Simulation summary

formula & space group & case & functional & result \\
\hline
C$_9$H$_{16}$O$_5$S & P2$_1$, No. 4 & - & r2SCAN+rVV10 & electron DOS mass m$_{de}$ 1.9 m₀; N$_C$ (300 K) 6.4e+19 per cm³; gap to the next-higher conduction band 0.17 eV; hole mass 39 m₀; DOS effective mass m*$_{DOS}$ (holes) 13 m₀; VB effective density of states at room temperature 1.2e+21 per cm³ \\
Cu$_2$MgSnTe$_4$ & I$\bar{4}$, No. 82 & free carriers (electrons) & HSE06 with spin–orbit coupling & (PF/τ)_max (600 K, abs(S) ≥ 100 μV/K) 14 ×10¹⁰ W/(m K² s) \\
HfZr5 & P-62m & - & r2SCAN & imaginary part of the interband dielectric function at 3 eV 17; imaginary part of the interband dielectric function at 5 eV 8.3 \\
Ba$_3$CaNi & R$\bar{3}$m, No. 166 & Co replacing Ni (CoNi), 1 out of 7 & PBEsol & lattice parameter along the a axis 8.528 Å; c-axis lattice parameter 10.42 Å; average distance from the dopant site to its 6 nearest neighbors 2.958 Å; volumetric strain based on volume per atom -0.893 % \\